{"compound": "3R-indium monoselenide", "method": "r2SCAN+rVV10", "cell volume (hexagonal axes, Z = 6) [Å³]": 353.2, "volume per atom [Å³]": 29.43}
{"compound": "orthorhombic Sr4ZrTi3O12", "space_group": "Pmmm", "method": "rigid-ion Morse (force field)", "cell volume [Å³]": 253.4, "number of formula units Z": 1}
{"compound": "half-Heusler HfRhSb", "method": "DFT-r2SCAN", "cell volume (12 atoms) [Å³]": 245.9, "volume per atom [Å³]": 20.49}
{"compound": "orthorhombic BaCaTi2O6", "space_group": "Pmm2", "method": "DFT-HSE06", "cell volume [Å³]": 121.9, "number of formula units Z": 1, "volume per atom [Å³]": 12.19}
{"compound": "B2 potassium iodide", "method": "DFT-PBE", "cell volume (2 atoms) [Å³]": 81.67}
{"compound": "YSc2In2N5", "space_group": "Imm2", "method": "SevenNet-l3i5 (machine-learned potential)", "cell volume [Å³]": 257.0, "number of atoms in the cell": 20}
{"compound": "hexagonal Zr3IrPdIn3", "space_group": "P-6", "method": "SevenNet-l3i5 (machine-learned potential)", "cell volume (8 atoms) [Å³]": 167.4}
{"compound": "Gd2Mn3Cu9P7", "space_group": "P-6", "method": "DFT-r2SCAN", "cell volume (Z = 1) [Å³]": 298.8}
{"compound": "LaPbAlTiO6", "space_group": "P42/mmc", "method": "DFT-r2SCAN", "cell volume (Z = 2) [Å³]": 230.9}
{"compound": "SnPb2CGe2", "space_group": "P3m1", "method": "DFT-PBE", "cell volume (6 atoms) [Å³]": 163.9, "volume per atom [Å³]": 27.32}
{"compound": "monoclinic AgAuCu3Al5", "space_group": "Cm", "method": "DFT-PBE", "cell volume [Å³]": 310.8, "number of atoms in the cell": 20}
{"compound": "rhombohedral Co3Sn6RuTe6", "space_group": "R-3", "method": "DFT-r2SCAN", "cell volume (hexagonal axes) [Å³]": 2342, "number of atoms in the cell": 96}
{"compound": "orthorhombic BaLi4Se3", "space_group": "Cmcm", "method": "DFT-r2SCAN", "cell volume (Z = 4) [Å³]": 696.4}
{"compound": "monoclinic SnSi3O8", "space_group": "C2", "method": "DFT-PBEsol", "cell volume [Å³]": 375.2, "number of formula units Z": 2}
{"compound": "orthorhombic ordered Na0.75Li0.25Br0.5Cl0.5", "space_group": "Cmm2", "method": "r2SCAN+D3(BJ)", "cell volume (16 atoms) [Å³]": 461.2, "volume per atom [Å³]": 28.83}
{"compound": "rhombohedral Nb2CoAl3", "space_group": "R-3m", "method": "SevenNet-l3i5 (machine-learned potential)", "cell volume (hexagonal axes, 18 atoms) [Å³]": 267.6}
{"compound": "hexagonal PrNi5", "space_group": "P6/mmm", "method": "vdW-DF-cx", "cell volume [Å³]": 82.14, "number of formula units Z": 1}
{"compound": "monoclinic magnesium tantalate", "space_group": "C2/m", "method": "DFT-HSE06", "cell volume [Å³]": 223.0, "number of formula units Z": 2}
{"compound": "cubic tin diselenide", "space_group": "Fd-3m", "method": "DFT-PBE", "cell volume (Z = 16) [Å³]": 1353, "volume per atom [Å³]": 28.18}
{"compound": "BeZn5S3Te3", "space_group": "P3m1", "method": "DFT-r2SCAN", "cell volume [Å³]": 276.0, "number of formula units Z": 1}
{"compound": "cubic Cs2AuSbCl6", "space_group": "Fm-3m", "method": "DFT-PBEsol", "cell volume [Å³]": 1177, "number of formula units Z": 4}
{"compound": "Sr2SnC3", "space_group": "P-1", "method": "r2SCAN+rVV10", "cell volume (60 atoms) [Å³]": 1364, "volume per atom [Å³]": 22.74}
{"compound": "rhombohedral CSi3", "space_group": "R-3m", "method": "r2SCAN+rVV10", "cell volume (hexagonal axes) [Å³]": 351.8, "number of atoms in the cell": 24}
{"compound": "hexagonal Co3NiCu2", "space_group": "P-6m2", "method": "EAM (force field)", "cell volume (Z = 1) [Å³]": 68.20}